{"formula": "hexagonal V5Ge3", "sg": "P6_3/mcm", "xc": "r2SCAN", "formation energy [eV/atom]": -0.4, "experiment": "V5Ge3 (tetragonal, I4/mcm): formation enthalpy -331.8 kJ/mol (298 K)"}
{"formula": "AlB2", "sg": "P6/mmm", "case": "at 600 K", "xc": "r2SCAN", "median speed (heat carriers along the worst direction) [km/s]": 7.1, "median lifetime (heat carriers along the worst direction) [ps]": 1.7}
{"formula": "tetragonal MnAg2I4", "sg": "P-42m", "xc": "r2SCAN+U+rVV10", "net magnetic moment [μB/atom]": 0.0}
{"formula": "GaBP2", "sg": "P-4m2", "case": "+1.6% uniaxial strain along [100], other dimensions held", "xc": "LDA", "energy relative to the unstrained cell [meV/atom]": 2.795, "uniaxial stress, positive in tension [GPa]": 3.665}